First-principles data

crystal  symmetry  case  method  remark  result
(110) Zn₄B₆O₁₃ surface  I4̄3m  a half layer of Zn termination above 3 O, from the bulk band edges  HSE06  -  surface ionization potential (IP) 8.7 eV
Nb₃C  P2₁/m  -  r²SCAN  -  atomic volume 15 Å3/atom
SrPdZnSi₂  I4̄m2  -  r²SCAN  -  abs(CQ) for Pd 13.9 MHz; frequency of the uppermost Pd NQR line 4.16 MHz; Vzz at the Zn nucleus -1.43 ×10²¹ V/m²; zinc electric field gradient (EFG) asymmetry parameter 0.00; abs(CQ) for Zn 4.21 MHz; frequency of the uppermost Zn NQR line 1.26 MHz
grumiplucite (Bi₂HgS₄)  -  holes  r2SCAN with spin–orbit coupling  The undoped crystal's own electrons and holes change the coefficient by 10 μV/K or more up to 10¹⁸ per cm³ at 900 K, and the second set's often at heavier doping and lower temperature too. Those values hang on the gap, and on giving electrons and holes the same relaxation time. r2SCAN usually makes a gap too narrow. HSE06 gives these bands a gap of 1.35 eV  thermopower S with 1e+18 carriers/cm³ at 600 K 630 μV K⁻¹; thermopower S with 1e+19 carriers/cm³ at 600 K 435 μV K⁻¹; thermopower S with 1e+20 carriers/cm³ at 600 K 258 μV K⁻¹; thermopower S with 1e+21 carriers/cm³ at 600 K 139 μV K⁻¹
Ca₁₇Mg₁₁Al  Cm  -  r²SCAN  -  minimum magnesium–aluminum bond distance d_min 3.05 angstrom; minimum Mg–Mg interatomic distance 3.10 angstrom; minimum calcium–magnesium bond distance d_min 3.31 angstrom; minimum calcium–aluminum bond distance d_min 3.34 angstrom; minimum Ca–Ca interatomic distance 3.51 angstrom
Na2MnCr2Se6  C2/m  at 300 K  r²SCAN  -  size of cubic forces relative to harmonic forces in per cent for classical thermal motion 19; four-phonon percentage of the total scattering rate of heat-carrying phonons 11; percentage contribution of tunneling to thermal conductivity 7
Zr3CoCu2  Cmmm  -  r²SCAN  -  bulk modulus B 125 GPa
CaGa2Si2  P-3m1  -  PBEsol  -  atomic volume 20 Å3/atom
NbNiP₂  P6₃/mmc  -  r²SCAN  -  heat of formation -0.8 eV/atom
Ge3Si13  P1  (12-1) surface, ending in Ge2Si6 over GeSi7, from the bulk band edges  HSE06  -  surface ionization potential (IP) 5.2 eV
Ga₂BP₂As  I4̄m2  -  PBEsol  -  lowest optical-branch frequency at the BZ center (negative for an imaginary mode) 78.48 cm⁻¹
AlGeTaO6  P42nm  +3% uniaxial strain along [001]  r²SCAN  -  atomic volume 10 Å3/atom
open-framework Si (Si24)  Cmcm  Siᵢ center  r2SCAN with HSE06 band edges  -  E(0/+1) - E_VBM 0.44 eV; E_CBM - E(0/+1) 0.60 eV; E(-1/0) - E_VBM 1.01 eV; E_CBM - E(-1/0) 0.03 eV
CdAl₄Sb₄S  R3m  V_{Al} center, site 3a at 0 0 0.79  r2SCAN+rVV10 with HSE06 band edges  -  unpaired-spin count for q = -1 2; unpaired-spin count for q = -2 1; unpaired-spin count for q = -3 0.00
Zn₂Br₃Cl  Pmm2  -  r2SCAN+rVV10  -  E_hull 3 meV/atom; atomisation energy per atom 2.63 eV/atom; ρ_calc 4.18 g/cm³
TeO₂  Ima2  holes  r2SCAN with spin–orbit coupling  -  thermopower S with 1e+18 carriers/cm³ at 300 K 679 μV K⁻¹; thermopower S with 1e+19 carriers/cm³ at 300 K 481 μV K⁻¹; thermopower S with 1e+20 carriers/cm³ at 300 K 286 μV K⁻¹; thermopower S with 1e+21 carriers/cm³ at 300 K 115 μV K⁻¹
Nb₂CN  Pmmn  -  r²SCAN  -  electronic density of states near the Fermi level (within about 0.2 eV) 0.388 states/eV per atom
KPdNb3O9  Pnc2  (100) surface  r²SCAN  -  surface ionization potential (IP) 5.0 eV
Ag₂Ga₂SeSTe₂  P1  -  PBEsol  -  lowest optical-branch frequency at the BZ center (negative for an imaginary mode) 27.31 cm⁻¹
BaGa₃Al  I4mm  -  r²SCAN  -  minimum gallium–aluminum bond distance d_min 2.64 angstrom; minimum barium–gallium bond distance d_min 3.49 angstrom
PaOI  R3̄m  -  r2SCAN+rVV10 shifted to the HSE06 gap  -  theoretical absorption edge offset above Eg 0.05 eV; lowest photon energy with direct absorption coefficient α_dir ≥ 10 μm⁻¹ 0.88 eV; direct-transition absorption coefficient α(589 nm) 34 per μm; theoretical maximum power conversion efficiency of a 0.5 μm thick solar cell from direct absorption 23.2 %
K₂MgZrSeS₃  Pm  -  HSE06  doubtful: it includes the strain energy of another functional's geometry  mixing enthalpy with respect to P2/m K₂MgZrS₄ and P2/m K₂MgZrSe₄ 1.143 meV/atom
K₂PbNpCl₈  P2/m  -  r2SCAN+rVV10  -  effective mass of electrons 11.00 m0
Bi₂O₂Te  Amm2  -  r2SCAN with the gap of HSE06, with independent particles  -  365 nm k value of the film 2.23; optical constant n of the film at a wavelength of 365 nm 3.72